Simulation summary

According to r2SCAN+U+rVV10, monoclinic Br$_{6}$NiSr$_{2}$ in P2$_{1}$/c, No. 14 has a spacing between the uppermost valence band and the next one of like spin of 0.07 eV.

At the DFT-HSE06 level, rhombohedral Ca$_{6}$Eu in R$\bar{3}$, No. 148 shows a V/N of 45.1 Å^3/atom.

According to r2SCAN+U, hexagonal O$_{3}$TiZn$_{2}$ in P$\bar{6}$m2, No. 187 has a net spin moment of 0.00 Bohr magnetons per atom.

According to r2SCAN0, orthorhombic Si$_{2}$Zr in Cmcm, No. 63 has a bulk elastic modulus of 140 GPa.

According to DFT-HSE06, orthorhombic Ca$_{4}$OS$_{3}$ in Pmn2$_{1}$, No. 31 has a theoretical energy band gap of 3.90 eV.

According to DFT-r2SCAN, Fe-B-Zr amorphous alloy (20 at.% B and 5 at.% Zr, balance Fe) (remark: a learned potential made the glass) has a specific heat capacity in the harmonic approximation at 500 K of 0.484 J/(g K) and a specific heat capacity in the harmonic approximation at 600 K of 0.492 J/(g K).

At the DFT-PBEsol level, MgZnGe2P4 in I-4 (on the lattice of MgCdGe2P4) shows a lowest optical phonon frequency at Γ (imaginary shown as negative) of 97.05 cm-1.

According to DFT-PBEsol, rhombohedral Co$_{2}$Cu$_{3}$NiSn$_{6}$ in R$\bar{3}$, No. 148 (P = 4 GPa) has a V/N of 16.8 Å^3/atom.

At the DFT-r2SCAN level, tetragonal AgCo$_{2}$Hf$_{2}$ in P4/mbm, No. 127 shows a net spin moment of 0.00 Bohr magnetons per atom.

According to DFT-r2SCAN, Sr2YTaO6 in I4/m has a bulk modulus of 145 GPa.

According to DFT-r2SCAN, tetragonal Ba$_{2}$HfO$_{4}$ in I4/mmm, No. 139 has an E$_{f}$ of -3.42 eV/atom.

At the EAM (force field) level, orthorhombic Ag$_{2}$Cu$_{4}$Pt in Imm2, No. 44 (+1.2% [100] uniaxial strain) (remark: doubtful: it relaxed to a cell whose proportions differ from the given one's by over 8%) shows a V/N of 13.9 Å^3/atom.

At the r2SCAN+rVV10 level, tetragonal Al$_{2}$BiTe$_{4}$ in I4/m, No. 87 shows an E$_{f}$ of -0.38 eV/atom.

According to Boltzmann equation in r2SCAN, CdZnO2 in P-4m2 (temperature: 300) has a r²SCAN-calculated mean κ$_{ph}$ at 300 K of 16.3 W/(m K), a minimum principal component of κ$_{ph}$(300 K) from the BTE at the r²SCAN level of 11.67 W/(m K), a highest-to-lowest directional ratio of lattice thermal conductivity κ$_{l}$ at 300 K obtained by solving the BTE with r2SCAN force constants of 1.60, an average phonon linewidth-to-frequency ratio at 300 K from the Boltzmann transport equation with r2SCAN of 1.12 % and an off-diagonal fraction κ$_{OD}$/κ$_{L}$ at 300 K (BTE, r2SCAN) of 0.63 %.

At the DFT-r2SCAN level, tetragonal AuNNb$_{2}$V in P4/mmm, No. 123 shows a V/N of 14.5 Å^3/atom.

According to DFT-r2SCAN, tetragonal AgCu$_{5}$Pd$_{2}$ in I4/mmm, No. 139 has an ω$_{p}$ of 6.81 eV, a v$_{F}$,rms of 8.62 ×10⁵ m/s, a λ × ρ$_{0}$ of 9.80 ×10⁻¹⁶ Ω m², a smallest intraband plasma frequency of 6.66 eV, a largest intraband plasma frequency of 7.10 eV and a resistivity–mean free path product along the best axis of 9.11 ×10⁻¹⁶ Ω m².